First-principles data

MgScPtAu (F-43m), at the lattice parameters of MgScPtCu | HSE | lowest optical phonon at the zone centre (negative if imaginary): 80.36 cm⁻¹